According to r²SCAN, orthorhombic AlAsTe (space group Pca21) (temp. 600 K) has a 50% quantile of the κL-weighted phonon frequency distribution for a 100 nm grain size of 66 cm-1 and a 90% quantile of the κL-weighted phonon frequency distribution for a 100 nm grain size of 104 cm-1.